Computed values

HSE06 run on Sc3GaTe2 (space group C2/m) finished: computed electronic band gap Eg with SOC included = 0.00 eV
HSE06 run on Sc4BiSb3 (space group I4/mmm) finished: computed electronic band gap Eg with SOC included = 0.00 eV
r²SCAN's bands with HSE06's correction to the gap (with spin-orbit coupling) run on chalcopyrite ZnSiAs2, temperature: 300, carriers: electrons, doping: 19 finished: computed electronic band gap Eg with SOC included = 1.71 eV [measured: band gap 1.7 eV (chalcopyrite, 300 K, direct)]
HSEsol run on Cs4Sb2IBrCl10 (space group Cmmm) finished: computed electronic band gap Eg with SOC included = 0.42 eV, calculated density = 3.70 g/cm^3, decomposition energy (negative if stable) = 16 meV atom⁻¹
HSE06 run on SrHf0.375Zr0.625O3 (space group Pnma), statistically disordered mixed crystal finished: computed electronic band gap Eg with SOC included = 5.56 eV, computed minimum direct energy gap = 5.59 eV, computed bowing constant of the band gap = 0.23 eV
r²SCAN+rVV10 run on Mn2CrTiTe6 (space group R3) finished: computed electronic band gap Eg with SOC included = 0.00 eV
HSE06 run on Ta4CS5 (space group C2/m) finished: computed electronic band gap Eg with SOC included = 0.00 eV
HSE06 run on Lu0.75Y1.25O3 (space group Ia-3), statistically disordered mixed crystal finished: computed electronic band gap Eg with SOC included = 5.37 eV, computed minimum direct energy gap = 5.56 eV, computed bowing constant of the band gap = 0.14 eV, bowing parameter with spin-orbit coupling = 0.55 eV
r2SCAN run on HfTi2IrAu2Al3 (space group Amm2) finished: computed electronic band gap Eg with SOC included = 0.00 eV
r2SCAN run on HfNiPdAl (space group P-3m1) finished: computed electronic band gap Eg with SOC included = 0.00 eV
r2SCAN run on Hf5Sn3 (space group P63/mcm) finished: computed electronic band gap Eg with SOC included = 0.00 eV
r²SCAN+rVV10 run on Sn3Sb2Te (space group Fddd) finished: computed electronic band gap Eg with SOC included = 0.00 eV